## Rh2NiAl4 (#166)
DFT (PBEsol) results
mean density of states in a window of roughly ±0.2 eV centred on E_F: 0.295 states/eV per atom

## Li6Si (#166)
HSEsol results
mean density of states in a window of roughly ±0.2 eV centred on E_F: 0.199 states/eV per atom

## CeAu2Ga2 (#139), on the lattice of CeAu2Si2
OFR2 results
remark: doubtful
mean density of states in a window of roughly ±0.2 eV centred on E_F: 0.978 states/eV per atom
largest single-site spin moment (m_max): 0.771 Bohr magnetons

## Nb5WCo4 (P4/mmm), +1.5% uniaxial strain along [001], other dimensions held
r²SCAN+SOC results
mean density of states in a window of roughly ±0.2 eV centred on E_F: 1.117 states/eV per atom

## ZrAl2 (#180)
r²SCAN+SOC results
mean density of states in a window of roughly ±0.2 eV centred on E_F: 1.000 states/eV per atom

## Ir4PtAl5 (P4/mmm)
HSE06 hybrid DFT results
mean density of states in a window of roughly ±0.2 eV centred on E_F: 0.117 states/eV per atom

## RuTi2NbN4 (#160)
TPSS results
mean density of states in a window of roughly ±0.2 eV centred on E_F: 0.333 states/eV per atom

## MnNi7 (#225), at 16 GPa
r2SCAN meta-GGA results
mean density of states in a window of roughly ±0.2 eV centred on E_F: 0.846 states/eV per atom
spin polarization around the Fermi energy: -67.13 %
largest single-site spin moment (m_max): 3.436 Bohr magnetons